Simulation summary

HSE06 + spin-orbit coupling run on In2Se5 (Cc), electron carriers finished: Seebeck coefficient α for a doping density of 1e+18/cm³ at room temperature = -351 uV/K, Seebeck coefficient α for a doping density of 1e+19/cm³ at room temperature = -168 uV/K, Seebeck coefficient α for a doping density of 1e+20/cm³ at room temperature = -55 uV/K
HSE06 + spin-orbit coupling run on Ca3P2 (C2/m), electron carriers finished: Seebeck coefficient α for a doping density of 1e+18/cm³ at room temperature = -640 uV/K, Seebeck coefficient α for a doping density of 1e+19/cm³ at room temperature = -442 uV/K, Seebeck coefficient α for a doping density of 1e+20/cm³ at room temperature = -253 uV/K, Seebeck coefficient α for a doping density of 1e+21/cm³ at room temperature = -94 uV/K
r²SCAN + spin-orbit coupling run on O3ZnZr (R-3c), electron carriers finished: Seebeck coefficient α for a doping density of 1e+18/cm³ at room temperature = -406 uV/K, Seebeck coefficient α for a doping density of 1e+19/cm³ at room temperature = -215 uV/K, Seebeck coefficient α for a doping density of 1e+20/cm³ at room temperature = -70 uV/K, Seebeck coefficient α for a doping density of 1e+21/cm³ at room temperature = -44 uV/K
HSE06 + spin-orbit coupling run on Nb2O7Sr2 (Cmc2_1), electron carriers finished: Seebeck coefficient α for a doping density of 1e+18/cm³ at room temperature = -536 uV/K, Seebeck coefficient α for a doping density of 1e+19/cm³ at room temperature = -339 uV/K, Seebeck coefficient α for a doping density of 1e+20/cm³ at room temperature = -155 uV/K, Seebeck coefficient α for a doping density of 1e+21/cm³ at room temperature = -62 uV/K
HSE06 + spin-orbit coupling run on As2Se2Te (C2/m), holes finished: Seebeck coefficient α for a doping density of 1e+18/cm³ at room temperature = 477 uV/K, Seebeck coefficient α for a doping density of 1e+19/cm³ at room temperature = 290 uV/K, Seebeck coefficient α for a doping density of 1e+20/cm³ at room temperature = 149 uV/K, Seebeck coefficient α for a doping density of 1e+21/cm³ at room temperature = 51 uV/K
HSE06 + spin-orbit coupling run on Cd2SSe2Zn (Cmc2_1), electron carriers finished: Seebeck coefficient α for a doping density of 1e+18/cm³ at room temperature = -246 uV/K, Seebeck coefficient α for a doping density of 1e+19/cm³ at room temperature = -89 uV/K, Seebeck coefficient α for a doping density of 1e+20/cm³ at room temperature = -23 uV/K
HSE06 + spin-orbit coupling run on half-Heusler NiSbY, electron carriers finished: Seebeck coefficient α for a doping density of 1e+18/cm³ at room temperature = -585 uV/K, Seebeck coefficient α for a doping density of 1e+19/cm³ at room temperature = -388 uV/K, Seebeck coefficient α for a doping density of 1e+20/cm³ at room temperature = -194 uV/K, Seebeck coefficient α for a doping density of 1e+21/cm³ at room temperature = -49 uV/K
HSE06 + spin-orbit coupling run on Nb2O6Sn (R3), holes finished: Seebeck coefficient α for a doping density of 1e+18/cm³ at room temperature = 728 uV/K, Seebeck coefficient α for a doping density of 1e+19/cm³ at room temperature = 529 uV/K, Seebeck coefficient α for a doping density of 1e+20/cm³ at room temperature = 332 uV/K, Seebeck coefficient α for a doping density of 1e+21/cm³ at room temperature = 130 uV/K
HSE06 + spin-orbit coupling run on O6TeY2 (P2_12_12_1), electron carriers finished: Seebeck coefficient α for a doping density of 1e+18/cm³ at room temperature = -422 uV/K, Seebeck coefficient α for a doping density of 1e+19/cm³ at room temperature = -230 uV/K, Seebeck coefficient α for a doping density of 1e+20/cm³ at room temperature = -78 uV/K
HSE06 + spin-orbit coupling run on F4Pt (Fdd2), holes (remark: The holes are so heavy that they may hop rather than move in bands, which the calculation assumes) finished: Seebeck coefficient α for a doping density of 1e+18/cm³ at room temperature = 804 uV/K, Seebeck coefficient α for a doping density of 1e+19/cm³ at room temperature = 605 uV/K, Seebeck coefficient α for a doping density of 1e+20/cm³ at room temperature = 407 uV/K, Seebeck coefficient α for a doping density of 1e+21/cm³ at room temperature = 205 uV/K
HSE06 + spin-orbit coupling run on Ba2FInO3 (P4/nmm), electron carriers finished: Seebeck coefficient α for a doping density of 1e+18/cm³ at room temperature = -374 uV/K, Seebeck coefficient α for a doping density of 1e+19/cm³ at room temperature = -187 uV/K, Seebeck coefficient α for a doping density of 1e+20/cm³ at room temperature = -57 uV/K
HSE06 + spin-orbit coupling run on O4Rb4Sn (P-1), electron carriers finished: Seebeck coefficient α for a doping density of 1e+18/cm³ at room temperature = -380 uV/K, Seebeck coefficient α for a doping density of 1e+19/cm³ at room temperature = -192 uV/K, Seebeck coefficient α for a doping density of 1e+20/cm³ at room temperature = -58 uV/K
HSE06 + spin-orbit coupling run on calcite-type BO3Sc, holes finished: Seebeck coefficient α for a doping density of 1e+18/cm³ at room temperature = 793 uV/K, Seebeck coefficient α for a doping density of 1e+19/cm³ at room temperature = 595 uV/K, Seebeck coefficient α for a doping density of 1e+20/cm³ at room temperature = 397 uV/K, Seebeck coefficient α for a doping density of 1e+21/cm³ at room temperature = 206 uV/K
HSE06 + spin-orbit coupling run on B2CS (I-42d), holes finished: Seebeck coefficient α for a doping density of 1e+18/cm³ at room temperature = 467 uV/K, Seebeck coefficient α for a doping density of 1e+19/cm³ at room temperature = 274 uV/K, Seebeck coefficient α for a doping density of 1e+20/cm³ at room temperature = 109 uV/K, Seebeck coefficient α for a doping density of 1e+21/cm³ at room temperature = 36 uV/K
r²SCAN + spin-orbit coupling run on BaCuLaSe2Te (Cmcm), electron carriers finished: Seebeck coefficient α for a doping density of 1e+18/cm³ at room temperature = -455 uV/K, Seebeck coefficient α for a doping density of 1e+19/cm³ at room temperature = -260 uV/K, Seebeck coefficient α for a doping density of 1e+20/cm³ at room temperature = -95 uV/K, Seebeck coefficient α for a doping density of 1e+21/cm³ at room temperature = -22 uV/K
HSE06 + spin-orbit coupling run on LaCuMgSe3 (P21/m), electrons finished: Seebeck coefficient α for a doping density of 1e+18/cm³ at room temperature = -417 uV/K, Seebeck coefficient α for a doping density of 1e+19/cm³ at room temperature = -224 uV/K, Seebeck coefficient α for a doping density of 1e+20/cm³ at room temperature = -73 uV/K